First-principles data

GaSrBaGeN in P21/m, temp. 600 K by r2SCAN+rVV10 -> median mean free path Λ of thermal energy carriers 15 nm, median group velocity of heat-carrying phonons 2.2 km/s, median phonon scattering time for heat-carrying modes 6.5 ps
SnRhPd2 in I-4m2 by DFT-r2SCAN -> lightness in the CIE L*a*b* color space 80, CIELAB a* -1, yellowness (b*) 5, C* 5
AlFe5V4 in P4/mmm by DFT-r2SCAN -> maximum ρλ over the transport axes 681 ×10⁻¹⁶ Ω m²
GaZn2Ag8 in C2/m by DFT-r2SCAN -> volume-normalized absorption cross section of a small nanosphere in water (400–700 nm) 22 μm²/μm³, volume-normalized absorption cross section of a small nanosphere in water (700–1350 nm) 1.2 μm²/μm³
NiSr2Ge in R3m by r2SCAN+rVV10 -> principal component of the electric field gradient at the nickel site 3.51 ×10²¹ V/m², Ni quadrupolar asymmetry parameter η_Q 0.00, Ni NQCC (absolute value) 13.8 MHz, maximum nickel nuclear quadrupole resonance (NQR) frequency 6.88 MHz, principal component of the electric field gradient at the germanium site 3.96 ×10²¹ V/m², Ge quadrupolar asymmetry parameter η_Q 0.00
NbVO5 in P21/m, no spin by r2SCAN+rVV10 -> V/N 13.0 A^3/atom
V2MnTeO7(001) surface in P-1 by DFT-r2SCAN -> surface energy σ 0.29 J/m^2
In3ZnPd4Ba2 in P-4m2 by DFT-r2SCAN -> ε_2^inter(0.5 eV) 56, ε_2^inter(0.75 eV) 37, ε_2^inter(1 eV) 36, ε_2^inter(1.25 eV) 26, ε_2^inter(1.5 eV) 19, ε_2^inter(2 eV) 10
Sn2Pt5 in P4/mmm by DFT-r2SCAN -> maximum ρλ over the transport axes 34.0 ×10⁻¹⁶ Ω m²
monoclinic HfO2, Ta_{Hf}-Al_{Hf} associate by DFT-r2SCAN -> trap level E_t − E_v (0/+1) -0.01 eV, trap level E_t − E_v (-1/0) 4.13 eV, trap level E_t − E_v (-2/-1) 4.56 eV
AlPt2Sr2 in Fdd2 by DFT-r2SCAN -> elastic tensor component C44 28.7 GPa, elastic tensor component C55 32.6 GPa, elastic tensor component C66 43.5 GPa
B2 AgF, hole carriers by HSE06+SOC -> thermoelectric power (TEP) at 300 K with doping of 1e+18 per cubic centimetre 732 μV K⁻¹, thermoelectric power (TEP) at 300 K with doping of 1e+19 per cubic centimetre 535 μV K⁻¹, thermoelectric power (TEP) at 300 K with doping of 1e+20 per cubic centimetre 341 μV K⁻¹, thermoelectric power (TEP) at 300 K with doping of 1e+21 per cubic centimetre 166 μV K⁻¹